[DFT (r2SCAN)] YPd3S4 [Pm-3n]: energy above hull = 4 meV/atom, cohesive energy = 4.58 eV/atom, states at Fermi level = 0.42 per eV per atom, unenhanced Sommerfeld coefficient = 8.00 mJ/(mol K²), density = 6.00 g/cm³
[DFT (r2SCAN)] CaRhSi3 [I4mm]: energy above hull = 12 meV/atom, cohesive energy = 4.95 eV/atom, states at Fermi level = 0.37 per eV per atom, unenhanced Sommerfeld coefficient = 4.30 mJ/(mol K²), density = 4.41 g/cm³